Simulation summary

At the r²SCAN+rVV10 level, kesterite Cu$_2$MgSnSe$_4$ shows a unit-cell volume (16 atoms) of 378.7 Å³. At the DFT-HSE06 level, Au2Cu (P4/nmm) shows a unit cell volume of 94.32 Å³ and a number of atoms in the cell of 6. At the DFT-r2SCAN level, Pt$_8$Sb (I4/mmm) shows a cell volume of 284.2 Å³ and a number of atoms in the cell of 18. According to PET-OMat-S (machine-learned potential), In2Ga2PAs3 (R3m) has a unit-cell volume (hexagonal axes, 24 atoms) of 622.3 Å³. According to DFT-PBEsol, La$_5$PSb$_4$ (I4/mmm) has a unit-cell volume of 644.6 Å³ and a number of formula units Z of 2. According to DFT-r2SCAN, AlV$_8$N$_9$ (R$\bar{3}$m) has a unit cell volume (hexagonal axes) of 913.7 Å³ and a number of formula units Z of 6. At the rVV10 level, Hf$_2$VTe$_6$ (C2/m) shows a cell volume (18 atoms) of 549.9 Å³. At the DFT-r2SCAN level, Ag2GeS3 (P21/c) shows a cell volume V of 533.8 Å³, a number of formula units Z of 4 and a volume per atom of 22.24 Å³. According to rVV10, WCoSi (Pnma) has a cell volume V of 153.8 Å³ and a number of formula units Z of 4. At the DFT-HSE06 level, Cu2InGaSe4 (I-42m) shows a unit cell volume (16 atoms) of 375.0 Å³ and a volume per atom of 23.44 Å³. At the DFT-HSE06 level, V$_2$Ni$_2$PtPd (Pmm2) shows a cell volume V (Z = 1) of 75.73 Å³. At the HSEsol level, HfGe2O6 (Pbcn) shows a unit cell volume of 346.0 Å³, a number of formula units Z of 4 and a volume per atom of 9.610 Å³. At the DFT-r2SCAN level, Ag$_2$MnF$_6$ (P$\bar{3}$m1) shows a unit-cell volume of 110.1 Å³, a number of formula units Z of 1 and a volume per atom of 12.23 Å³. At the DFT-r2SCAN level, BaGaSbF (P4/nmm) shows a unit cell volume of 199.1 Å³, a number of atoms in the cell of 8 and a volume per atom of 24.88 Å³. At the MACE-MPA-0 (machine-learned potential) level, Mg$_2$HgZnSe$_4$ (Cm) shows a volume of the conventional unit cell of 435.4 Å³ and a number of atoms in the cell of 16. At the r²SCAN+rVV10 level, Cs$_6$Ag$_3$Ta$_2$SbTe$_{12}$ (Cc) shows a unit cell volume (96 atoms) of 3981 Å³ and a volume per atom of 41.47 Å³. At the DFT-r2SCAN level, Mg$_3$TaO$_5$ (P1) shows a cell volume V (54 atoms) of 556.7 Å³. At the DFT-r2SCAN level, Ba2CaScTi2O9 (P-3m1) shows a cell volume of 193.6 Å³ and a number of atoms in the cell of 15. At the DFT-HSE06 level, HgInAsSe (R3m) shows a volume of the conventional unit cell (hexagonal axes) of 347.6 Å³ and a number of atoms in the cell of 12. According to MACE-MPA-0 (machine-learned potential), BaSrO$_2$ (P4/mmm) has a unit cell volume of 79.33 Å³ and a number of atoms in the cell of 4. According to DFT-PBE, Nb$_8$Mn$_2$Cu$_5$ (P4$_2$/mnm) has a conventional cell volume (30 atoms) of 470.7 Å³. At the DFT-PBEsol level, Zn2SSe (R-3m) shows a cell volume (hexagonal axes, 12 atoms) of 205.0 Å³ and a volume per atom of 17.08 Å³. At the r²SCAN+U level, Cr$_2$Ti$_7$O$_{17}$ (P$\bar{1}$) shows a unit cell volume of 539.2 Å³ and a number of atoms in the cell of 52. At the DFT-r2SCAN level, ThGeO4 (I41/amd) shows a unit cell volume (24 atoms) of 345.4 Å³ and a volume per atom of 14.39 Å³.